Q: What does r²SCAN+rVV10 give for InAlY2Br8 in P-1?
A: The unit cell volume (12 atoms) is 408.8 Å³.

Q: What does DFT (r2SCAN) give for Al3NiRh2Zr2Hf in Amm2?
A: The unit cell volume is 298.8 Å³ and the number of atoms in the cell is 18.

Q: What does DFT-PBE give for Ga2RuCe in Cmcm?
A: The unit cell volume is 302.1 Å³ and the number of atoms in the cell is 16.

Q: What does DFT-PBE give for InGaSb2 in P3m1?
A: The unit cell volume is 404.8 Å³ and the number of atoms in the cell is 12.

Task: estimate the DFT (r2SCAN) result for Ag2O (disilver oxide) in I41/amd.
Answer: unit cell volume (Z = 4) 180.6 Å³

Q: What does r²SCAN+rVV10 give for Pb4Sb3 in R-3m?
A: The unit cell volume (hexagonal axes) is 678.3 Å³ and the number of formula units Z is 3.

Q: What does r²SCAN+rVV10 give for MnEuSbF in P4/nmm?
A: The unit cell volume (8 atoms) is 167.1 Å³.

Task: estimate the r²SCAN+D3(BJ) result for K4SeSO6 in P3m1.
Answer: unit cell volume (12 atoms) 215.7 Å³ and volume per atom 17.97 Å³

Task: estimate the DFT (r2SCAN) result for Ca3NBi in P63/mmc.
Answer: unit cell volume (10 atoms) 249.3 Å³

Task: estimate the r²SCAN+rVV10 result for CmBO3 in Pnma.
Answer: unit cell volume 229.2 Å³ and number of atoms in the cell 20

Q: What does DFT-PBEsol give for Nb10AgAu in C2/m?
A: The unit cell volume is 417.7 Å³ and the number of atoms in the cell is 24.

Task: estimate the hybrid DFT (HSE06) result for InAl3As3N in Pm.
Answer: unit cell volume (Z = 1) 161.6 Å³